According to MACE-MPA-0 (machine-learned potential), HfZrMoIr [P4mm] has a volume per atom of 18 Å³/atom. According to r2SCAN meta-GGA, rhombohedral Th5Pa3N8 [R-3m, #166] has a first-neighbor distance r(Pa–N) of 2.43 Å and a first-neighbor distance r(Th–N) of 2.54 Å. According to r2SCAN+rVV10, a film of tetragonal TiGa3 (112) on TiAl3-type NbGa3 (112) has a work per unit area to separate the interface into two free surfaces of 3.25 J/m2, a minimum distance across the interface d_min of 2.63 Å and a junction contact potential of -0.230 eV. At the r2SCAN meta-GGA level, tetragonal CrC4 [P4/mnc, #128] shows a density of states N(E) averaged over approximately E_F ± 0.4 eV of 0.305 states/eV per atom, a spin polarization near the Fermi level of 47.91 %, a highest Γ-point phonon frequency of the simulation cell of 1459 cm^-1 and a largest on-site spin moment of 2.818 Bohr magnetons. According to r2SCAN meta-GGA, tetragonal Mg2PdIn2 [I41/amd, #141] has a Fermi-level density of states of 0.38 per eV per atom. According to r2SCAN meta-GGA, cubic NiSeS [P213, #198] has a vibrational contribution to the free energy at 50 K of 37 meV/atom, a vibrational contribution to the free energy at 100 K of 35 meV/atom, a vibrational contribution to the free energy at 200 K of 20 meV/atom, a vibrational contribution to the free energy at 298 K of -5 meV/atom, a vibrational contribution to the free energy at 600 K of -124 meV/atom and a vibrational contribution to the free energy at 1000 K of -340 meV/atom. At the HSE06 hybrid DFT level, ErAgPb [P-62m] (remark: 4f levels left out) shows a computed band gap E_g of 0.0 eV. According to r2SCAN+rVV10, a film of D88 Ti5Si3 (10-10) on sillenite-type Bi12GeO20 (110) has a minimum distance across the interface d_min of 1.86 Å and an interface dipole barrier of -0.10 eV.